Ba5Ag4Zn in P4/mmm by r2SCAN meta-GGA => average Bader charge of Ba 1.12 e, average Bader charge of Ag -1.13 e, average Bader charge of Zn -1.08 e
Sn4GeTe4Se in R3m by r²SCAN+rVV10 => average Bader charge of Sn 0.71 e, average Bader charge of Ge 0.51 e, average Bader charge of Te -0.63 e, average Bader charge of Se -0.82 e
Pt$_{3}$Sn in P6$_{3}$/mmc by r2SCAN meta-GGA => average Bader charge of Pt -0.41 e, average Bader charge of Sn 1.23 e
CaZnOS in Pca21 by r2SCAN meta-GGA => average Bader charge of Ca 1.54 e, average Bader charge of Zn 1.20 e, average Bader charge of O -1.32 e, average Bader charge of S -1.41 e
K$_{2}$Tl$_{2}$P$_{2}$S$_{6}$ in C2/m by r²SCAN+rVV10 => average Bader charge of K 0.83 e, average Bader charge of Tl 0.57 e, average Bader charge of P 1.36 e, average Bader charge of S -0.92 e
ScHfAu in C2/m by r2SCAN meta-GGA => average Bader charge of Sc 1.54 e, average Bader charge of Hf 0.29 e, average Bader charge of Au -1.84 e
Sc$_{12}$Ni$_{6}$Pd in Im$\bar{3}$ by r2SCAN meta-GGA => average Bader charge of Sc 1.26 e, average Bader charge of Ni -1.89 e, average Bader charge of Pd -2.83 e
Rb$_{5}$Fe$_{3}$O$_{6}$ in I$\bar{4}$2d by r²SCAN+U => average Bader charge of Rb 0.81 e, average Bader charge of Fe 1.36 e, average Bader charge of O -1.36 e
ZrTe$_{4}$ in P4/mcc by r²SCAN+rVV10 => average Bader charge of Zr 1.67 e, average Bader charge of Te -0.42 e
TiV2Ru in Immm by r2SCAN meta-GGA => average Bader charge of Ti 1.21 e, average Bader charge of V 0.30 e, average Bader charge of Ru -1.81 e
MgAg5In2 in I4/mmm by r2SCAN meta-GGA => average Bader charge of Mg 1.56 e, average Bader charge of Ag -0.39 e, average Bader charge of In 0.18 e
BaTm$_{2}$NiO$_{5}$ in Pnma by r²SCAN+U => average Bader charge of Ba 1.54 e, average Bader charge of Tm 2.16 e, average Bader charge of Ni 1.19 e, average Bader charge of O -1.41 e